First-principles data

Formula & Space group & Functional & Result \\
\hline
CuAl2(P2O7)2 & P21/c & r²SCAN & a-axis electron effective mass 32 m₀ \\
Ba2 Nb1 O6 Sb1 & Pmmn & r²SCAN & effective electron mass in the b direction 0.52 m₀; electron effective mass along c 1.4 m₀; a-axis electron effective mass 2.9 m₀ \\